Simulation summary

MnNi2CuN (space group P4/mmm)
functional: r²SCAN
energy above the hull (EAH): 56 meV/atom
crystal binding energy relative to isolated atoms: 4.42 eV atom⁻¹
density of states at the Fermi level: 0.37 per eV per atom
γ_band: 4.30 mJ/(mol K²)
density ρ: 7.74 g/cm³

C15b Laves phase CaMgNi4
functional: r²SCAN
entropy of lattice vibrations at 50 K: 10.2 J/(mol K)
entropy of lattice vibrations at 100 K: 48.6 J/(mol K)
entropy of lattice vibrations at 200 K: 124.2 J/(mol K)
entropy of lattice vibrations at 298 K: 178.2 J/(mol K)
entropy of lattice vibrations at 600 K: 278.4 J/(mol K)
entropy of lattice vibrations at 1000 K: 354.0 J/(mol K)

BaCaCu10 (space group Pmmm)
functional: r²SCAN
energy above the hull (EAH): 34 meV/atom
crystal binding energy relative to isolated atoms: 3.62 eV atom⁻¹
density of states at the Fermi level: 0.43 per eV per atom
γ_band: 12.0 mJ/(mol K²)
density ρ: 7.18 g/cm³

dititanium carbide (Ti2C) (space group P-3m1)
functional: PBEsol+DMFT
Sommerfeld coefficient: 4.917 mJ/(mol K²)

MgIr8 (space group I4/mmm)
functional: r²SCAN
energy above the hull (EAH): 98 meV/atom
crystal binding energy relative to isolated atoms: 6.56 eV atom⁻¹
density of states at the Fermi level: 0.81 per eV per atom
γ_band: 17.10 mJ/(mol K²)
density ρ: 20.05 g/cm³
ΔHf (incl. SOC): -0.053 eV atom⁻¹

NbMn12 (space group I-4m2)
functional: r²SCAN
energy above the hull (EAH): 107 meV/atom
crystal binding energy relative to isolated atoms: 3.38 eV atom⁻¹
density of states at the Fermi level: 0.38 per eV per atom
γ_band: 11.6 mJ/(mol K²)
density ρ: 6.55 g/cm³

CsDyMo2O8 (space group P2/c)
functional: r²SCAN
entropy of lattice vibrations at 50 K: 41 J/(mol K)
entropy of lattice vibrations at 100 K: 103 J/(mol K)
entropy of lattice vibrations at 200 K: 211 J/(mol K)
entropy of lattice vibrations at 298 K: 295 J/(mol K)
entropy of lattice vibrations at 600 K: 473 J/(mol K)
entropy of lattice vibrations at 1000 K: 617 J/(mol K)

YCuIn3 (space group I4mm)
functional: r²SCAN
energy above the hull (EAH): 76 meV/atom
crystal binding energy relative to isolated atoms: 3.39 eV atom⁻¹
density of states at the Fermi level: 0.20 per eV per atom
γ_band: 2.35 mJ/(mol K²)
density ρ: 7.30 g/cm³

Zr3Al4C6 (space group R-3m)
functional: r²SCAN
energy above the hull (EAH): 33 meV/atom
crystal binding energy relative to isolated atoms: 6.52 eV atom⁻¹
density of states at the Fermi level: 0.15 per eV per atom
γ_band: 4.5 mJ/(mol K²)
density ρ: 4.76 g/cm³

SrNiSi2O6 (space group C2/c)
functional: r2SCAN+U
constant-volume heat capacity (Cv, 50 K): 20 J/(mol K)
constant-volume heat capacity (Cv, 100 K): 64 J/(mol K)
constant-volume heat capacity (Cv, 200 K): 130 J/(mol K)
constant-volume heat capacity (Cv, 298 K): 169 J/(mol K)
constant-volume heat capacity (Cv, 600 K): 220 J/(mol K)
constant-volume heat capacity (Cv, 1000 K): 238 J/(mol K)

CaTi2Sb2O (space group P4/mmm)
functional: r²SCAN
energy above the hull (EAH): 49 meV/atom
crystal binding energy relative to isolated atoms: 4.69 eV atom⁻¹
density of states at the Fermi level: 0.16 per eV per atom
γ_band: 2.22 mJ/(mol K²)
density ρ: 5.15 g/cm³
ΔHf (incl. SOC): -1.456 eV atom⁻¹

TaVTi4Ga2 (space group I4/mmm), +1% (001) biaxial strain
functional: PBEsol+DMFT
Sommerfeld coefficient: 66.632 mJ/(mol K²)